{"compound": "tetragonal WO3", "space_group": "P4/ncc, No. 130", "method": "r2SCAN", "cell volume [Å³]": 216.6, "number of atoms in the cell": 16}
{"compound": "Ge4Se7F2", "space_group": "C2, No. 5", "method": "r2SCAN+rVV10", "cell volume [Å³]": 1973, "number of atoms in the cell": 78, "volume per atom [Å³]": 25.29}
{"compound": "RuCo3Si8", "space_group": "Cmmm", "method": "PET-OMat-S (machine-learned potential)", "cell volume [Å³]": 325.8, "number of atoms in the cell": 24}
{"compound": "RuB4", "space_group": "Pmmn, No. 59", "method": "r2SCAN", "cell volume (10 atoms) [Å³]": 80.80}
{"compound": "PbBeGeO4", "space_group": "Cc, No. 9", "method": "PBEsol", "cell volume [Å³]": 365.7, "number of atoms in the cell": 28, "volume per atom [Å³]": 13.06}
{"compound": "Ti5WCu2", "space_group": "I4/mmm, No. 139", "method": "PET-OMat-S (machine-learned potential)", "cell volume (Z = 2) [Å³]": 249.6}
{"compound": "Ta2CoB2", "space_group": "P4/mbm, No. 127", "method": "PBE", "cell volume (10 atoms) [Å³]": 112.5}
{"compound": "Ca2Ni4B4ON", "space_group": "Cmmm, No. 65", "method": "r2SCAN", "cell volume [Å³]": 250.3, "number of atoms in the cell": 24, "volume per atom [Å³]": 10.43}
{"compound": "Mg3ZnSi4O12", "space_group": "C2, No. 5", "method": "r2SCAN", "cell volume (40 atoms) [Å³]": 556.7}
{"compound": "MgAg2SiS4", "space_group": "I-4, No. 82", "method": "PBEsol", "cell volume [Å³]": 336.9, "number of formula units Z": 2}
{"compound": "SrAl2Si2", "space_group": "I4/mmm", "method": "r2SCAN", "cell volume (Z = 2) [Å³]": 213.4}
{"compound": "Ti2NiAl3", "space_group": "R-3m", "method": "HSE06", "cell volume (hexagonal axes, 18 atoms) [Å³]": 263.9, "volume per atom [Å³]": 14.66}
{"compound": "Hf6HgPb2", "space_group": "P-62m", "method": "r2SCAN", "cell volume (9 atoms) [Å³]": 201.9, "volume per atom [Å³]": 22.44}
{"compound": "Zn4VN4", "space_group": "P-43m, No. 215", "method": "PBEsol", "cell volume [Å³]": 103.5, "number of atoms in the cell": 9, "volume per atom [Å³]": 11.50}
{"compound": "PbHfO3", "space_group": "P4mm", "method": "vdW-DF-cx", "cell volume (Z = 1) [Å³]": 70.98}
{"compound": "In2NP", "space_group": "R3m", "method": "PET-MAD-S 1.6 (machine-learned potential)", "cell volume (hexagonal axes) [Å³]": 243.5, "number of formula units Z": 3, "volume per atom [Å³]": 20.29}
{"compound": "LaMo2Si2C", "space_group": "P4/mmm, No. 123", "method": "vdW-DF3-opt2", "cell volume [Å³]": 97.59, "number of formula units Z": 1}
{"compound": "zinc-blende AlP", "space_group": "F-43m", "method": "revPBE", "cell volume (8 atoms) [Å³]": 169.9}
{"compound": "Sc2Si3", "space_group": "Immm", "method": "PBEsol", "cell volume (Z = 2) [Å³]": 165.6}
{"compound": "Pt2Cr3Te4", "space_group": "P3m1, No. 156", "method": "r2SCAN", "cell volume (9 atoms) [Å³]": 223.9, "volume per atom [Å³]": 24.88}
{"compound": "MgCdNi4O8", "space_group": "F-43m, No. 216", "method": "CHGNet 0.3.0 (machine-learned potential)", "cell volume (56 atoms) [Å³]": 619.5}
{"compound": "SnSi7", "space_group": "Cmm2", "method": "PBEsol", "cell volume [Å³]": 364.7, "number of formula units Z": 2}
{"compound": "In2NSb", "space_group": "R3m, No. 160", "method": "PBE", "cell volume (hexagonal axes, Z = 3) [Å³]": 306.4}
{"compound": "BaSc2Bi2S", "space_group": "P4/mmm, No. 123", "method": "r2SCAN+rVV10", "cell volume [Å³]": 173.0, "number of atoms in the cell": 6}
{"compound": "Ga4NAs3", "space_group": "R3m", "method": "GFN1-xTB (tight binding)", "cell volume (hexagonal axes) [Å³]": 507.5, "number of atoms in the cell": 24}
{"compound": "CdHgZnSe3", "space_group": "P3m1, No. 156", "method": "PBE", "cell volume [Å³]": 169.6, "number of atoms in the cell": 6, "volume per atom [Å³]": 28.27}
{"compound": "Tl2Hg2Cd4Te7", "space_group": "P42nm, No. 102", "method": "r2SCAN+rVV10", "cell volume (30 atoms) [Å³]": 1060}
{"compound": "In4PAs3", "space_group": "Pm, No. 6", "method": "MACE-MPA-0 (machine-learned potential)", "cell volume [Å³]": 231.0, "number of atoms in the cell": 8, "volume per atom [Å³]": 28.87}
{"compound": "ZnAs2", "space_group": "I4122, No. 98", "method": "PET-OMat-S (machine-learned potential)", "cell volume (Z = 4) [Å³]": 267.4}
{"compound": "Co3Mn4O14", "space_group": "Cc, No. 9", "method": "r2SCAN+U", "cell volume (Z = 4) [Å³]": 949.2, "volume per atom [Å³]": 11.30}
{"compound": "orthorhombic CaCl2", "space_group": "Pnnm, No. 58", "method": "PBEsol", "cell volume (Z = 2) [Å³]": 165.9}
{"compound": "LiIrTe2", "space_group": "R-3m, No. 166", "method": "r2SCAN", "cell volume (hexagonal axes, Z = 3) [Å³]": 279.8}